First-principles data

formula & space group & functional & refractive index n (λ → ∞) & electronic contribution to the dielectric constant & refractive index n (λ = 589 nm) & long-wavelength Δn & birefringence (λ = 589 nm) & constringence \\
\hline
orthorhombic C$_3$H$_3$IO$_2$ & Cmce, no. 64 & r2SCAN+rVV10 shifted to the HSE06 gap & 1.88 & 3.52 & 1.95 & 0.380 & 0.443 & 15 \\